Calculated properties

| Crystal | Symmetry | Functional | Result |
|---|---|---|---|
| monoclinic Pb$_4$Te$_3$I$_2$ | C2/m, No. 12 | r2SCAN+rVV10 | energy separation ΔE to the next valence band 0.21 eV |
| orthorhombic tungsten silicide (W$_2$Si) | Fddd, No. 70 | r2SCAN | computed electronic band gap 0.00 eV |